According to r2SCAN+rVV10, OsPS [P2₁/c, #14] has a modulus of elasticity in shear of 147 GPa and a Young modulus of 358 GPa. At the DFT-HSE06 level, Sr₃Ge₂O₇ [I4/mmm, #139] shows an average volume per atom of 12.1 Å³ per atom. According to DFT-r2SCAN, Lu(SeO₃)F [P2₁/c, #14] has an electric field gradient (EFG) V_zz at fluorine nuclei of 4.32 ×10²¹ V/m² and an EFG asymmetry parameter η at the F site of 0.53. According to DFT-r2SCAN, the 237Np Mössbauer spectrum of PaNpVO₆ [P-31c, #163] has a Np isomer shift relative to NpAl₂ of -5 mm/s. At the r2SCAN with HSE06 band edges level, sodium on the cesium site (Na_{Cs}) in Cs₂I₄O₁₁ [P2₁/c, #14] (site 4e at 0.12 0.25 0.06, in equilibrium with the phases into which the crystal would decompose) shows a charge-state 0 formation energy (E_F at the VB maximum) of 0.82 eV, a charge-state -1 formation energy (E_F at the VB maximum) of 4.11 eV and a charge-state -2 formation energy (E_F at the VB maximum) of 6.71 eV. At the DFT-PBEsol level, La₂AsS [P4/mmm, #123] shows a lowest zone-center optical phonon frequency (negative if imaginary) of 83.63 1/cm. According to DFT-r2SCAN, Sc₃Rh₂Pd [P4/mmm, #123] has a B_0 of 139 GPa. According to r2SCAN shifted to the HSE06 gap, Sr6PbO8 [Fm-3m] has an absorption threshold for vertical transitions at α = 10 μm⁻¹ of 4.16 eV, a 589 nm absorption coefficient due to k-conserving transitions of 0.00 per μm and an ideal solar conversion efficiency of a 0.5 micron thick PV cell without phonon-assisted absorption of 3.1 %.